First-principles data

## Na2C2O4 [P21/c]
r²SCAN+rVV10 results
shear modulus: 20 GPa
Young's modulus: 53 GPa